First-principles data

Within DFT-LDA, the (110) surface of MnAuAg (I4mm) (11.8 Å film) is found to have a net spin moment of 1.38 Bohr magnetons per atom. Within r2SCAN+rVV10, monoclinic USrRb$_{2}$Te$_{4}$ (P2/m) is found to have a net spin moment of 0.25 Bohr magnetons per atom. Within r²SCAN, orthorhombic BaNaBr$_{3}$ (Cmcm) is found to have a net spin moment of 0.00 Bohr magnetons per atom. Mn$_{5}$Si$_{3}$O$_{12}$ garnet was studied in GGA-PBEsol (remark: in its own antiferromagnetic order), where its net spin moment equals 0.00 Bohr magnetons per atom. Within TPSS, Mg2Co3Ga (R-3m) is found to have a net spin moment of 0.66 Bohr magnetons per atom. rhombohedral Ca$_{15}$Sr$_{2}$Ba$_{2}$ (R$\bar{3}$m) was studied in r²SCAN, where its net spin moment equals 0.04 Bohr magnetons per atom. trigonal Fe$_{2}$NbBa$_{3}$S$_{9}$ (P$\bar{3}$m1) (P = 0.5 GPa) was studied in HSE, where its net spin moment equals 0.68 Bohr magnetons per atom. trigonal Gd$_{2}$CN$_{2}$O$_{2}$ (P$\bar{3}$m1) ((0001)-plane biaxial strain: +0.75%) was studied in r²SCAN, where its net spin moment equals 2.00 Bohr magnetons per atom. Within r²SCAN, tetragonal RuGaO$_{4}$ (I$\bar{4}$m2) is found to have a net spin moment of 0.00 Bohr magnetons per atom. monoclinic SnBa$_{2}$S$_{4}$ (P2$_{1}$/c) was studied in r²SCAN, where its net spin moment equals 0.00 Bohr magnetons per atom. Within r²SCAN, cubic BeOs$_{3}$Ti$_{4}$ (Im$\bar{3}$m) is found to have a net spin moment of 0.00 Bohr magnetons per atom. Within r2SCAN+rVV10, monoclinic PaCsBr$_{4}$ (C2/m) is found to have a net spin moment of 0.33 Bohr magnetons per atom. Within r2SCAN+rVV10, monoclinic AgTlCsBr$_{6}$ (C2) is found to have a net spin moment of 0.00 Bohr magnetons per atom. monoclinic NpPO$_{4}$ (P2$_{1}$/c) was studied in r2SCAN+U, where its net spin moment equals 0.33 Bohr magnetons per atom. Within r2SCAN+rVV10, tetragonal MoNb$_{2}$ (I4/mmm) is found to have a net spin moment of 0.00 Bohr magnetons per atom. Within r2SCAN+rVV10, trigonal RhNaCsCl$_{6}$ (P312) is found to have a net spin moment of 0.00 Bohr magnetons per atom. Sr4TiRuO8 (Cmmm) was studied in r²SCAN, where its net spin moment equals 0.00 Bohr magnetons per atom. Within r²SCAN, trigonal MnBaP$_{2}$S$_{8}$ (P$\bar{3}$) is found to have a net spin moment of 0.25 Bohr magnetons per atom. Within r2SCAN+U+rVV10, trigonal NiS$_{2}$O$_{6}$F$_{2}$ (P$\bar{3}$) is found to have a net spin moment of 0.18 Bohr magnetons per atom. Within r²SCAN, tetragonal IrMn$_{4}$V$_{5}$ (P4/mmm) is found to have a net spin moment of 0.01 Bohr magnetons per atom. triclinic TcCu$_{2}$KBr$_{8}$ (P$\bar{1}$) was studied in r2SCAN+U+rVV10, where its net spin moment equals 0.00 Bohr magnetons per atom. Within v2-sregTM, Co3BiO8 (R-3m) (at 20 GPa) is found to have a net spin moment of 0.17 Bohr magnetons per atom. Within r2SCAN+U, MgZnV4O10 (Amm2) is found to have a net spin moment of 0.00 Bohr magnetons per atom. Within HSE, monoclinic MnTa$_{3}$O$_{8}$ (Cm) (remark: not the ground state) is found to have a net spin moment of 0.42 Bohr magnetons per atom. Within r2SCAN+rVV10, Ca4N2S (Pnma) is found to have a net spin moment of 0.00 Bohr magnetons per atom. rhombohedral Ni$_{2}$GeB$_{2}$O$_{6}$ (R$\bar{3}$) was studied in r2SCAN+U+rVV10, where its net spin moment equals 0.00 Bohr magnetons per atom. Within r2SCAN+U, NaFe(SO4)2 (C2/m) is found to have a net spin moment of 0.00 Bohr magnetons per atom. monoclinic AlV (P2$_{1}$/m) was studied in r²SCAN, where its net spin moment equals 0.00 Bohr magnetons per atom. trigonal PuYRbCl$_{6}$ (P$\bar{3}$1c) was studied in r2SCAN+rVV10, where its net spin moment equals 0.67 Bohr magnetons per atom. Within r2SCAN+U, Ca2CrRuO6 (P21/c) is found to have a net spin moment of 0.00 Bohr magnetons per atom. Within r²SCAN, ZrTi2Co (Cmcm) is found to have a net spin moment of 0.00 Bohr magnetons per atom. Sr2InN2 (Cmce) was studied in r²SCAN, where its net spin moment equals 0.06 Bohr magnetons per atom.